Computed values

PET-OMAD-S (machine-learned potential) predicts that KAlSi (P6_3/mmc) has a V/N of 28 Å^3/atom.